1. BaGa in Pnma, no. 62: r²SCAN unit-cell volume (Z = 4) 280.5 Å³, volume per atom 35.06 Å³
2. MgLa2O4 in I4/mmm: GGA-PBEsol cell volume V 186.7 Å³, number of formula units Z 2, volume per atom 13.33 Å³
3. Li₂PbGeSe₄ in I-4, no. 82: PBE+D3(BJ) unit cell volume (16 atoms) 436.2 Å³
4. FeB-type TiSi in Pnma: GGA-PBEsol cell volume V (8 atoms) 116.0 Å³, volume per atom 14.50 Å³
5. ScAgCuSn in F-43m: SevenNet-l3i5 (machine-learned potential) cell volume V 295.7 Å³, number of formula units Z 4
6. Ag2TlBSe4 in I-4: GGA-PBEsol conventional cell volume 373.5 Å³, number of formula units Z 2, volume per atom 23.34 Å³
7. CGe₃Si in Imm2, no. 44: LDA volume of the unit cell 336.0 Å³, number of formula units Z 4
8. rock-salt PbTe in Fm-3m, no. 225: GGA-PBEsol cell volume 266.6 Å³, number of formula units Z 4
9. Sr₂GaAsN in P2₁/m, no. 11: r²SCAN unit cell volume (10 atoms) 232.1 Å³
10. Hg₄STe₃ in Amm2, no. 38: PET-OMAD-S (machine-learned potential) unit cell volume (16 atoms) 515.2 Å³
11. ZrTi₂TaN₄ in P4mm, no. 99: MACE-MPA-0 (machine-learned potential) cell volume V (Z = 1) 85.57 Å³
12. tetragonal Nb₃Si: GGA-PBEsol unit cell volume (32 atoms) 532.2 Å³
13. TiSSe in P3m1: PBE+D3(BJ) cell volume (3 atoms) 58.07 Å³, volume per atom 19.36 Å³
14. Pb₂CGe in R3m, no. 160: HSE06 cell volume (hexagonal axes) 592.9 Å³, number of formula units Z 6
15. NaCa₂GaO₄ in I-42m, no. 121: r²SCAN cell volume (Z = 2) 235.0 Å³, volume per atom 14.69 Å³
16. AlGeSb in P-3m1, no. 164: r²SCAN cell volume V (Z = 2) 166.6 Å³
17. KPtIn in F-43m, no. 216: GGA-PBE cell volume V 341.0 Å³, number of atoms in the cell 12
18. InAlP₂ in P3m1, no. 156: GGA-PBEsol cell volume (12 atoms) 273.9 Å³
19. Sm₆RuO₁₂ in R-3, no. 148: r²SCAN cell volume V (hexagonal axes, Z = 3) 823.1 Å³
20. CsSbF₆ in R-3, no. 148: r2SCAN+rVV10 unit-cell volume (hexagonal axes) 411.6 Å³, number of atoms in the cell 24
21. Ca₄Bi₂O in I4/mmm, no. 139: r²SCAN cell volume 369.6 Å³, number of atoms in the cell 14
22. CdHg₄S₅ in I-4m2, no. 119: r2SCAN+rVV10 volume of the unit cell 513.3 Å³, number of atoms in the cell 20
23. CdHg₅S₆ in C2, no. 5: LDA (remark: doubtful: it relaxed to a cell whose proportions differ from the given one's by over 8%) cell volume V 500.5 Å³, number of atoms in the cell 24
24. CoNi in R-3m, no. 166: r²SCAN volume of the unit cell (hexagonal axes) 127.2 Å³, number of formula units Z 6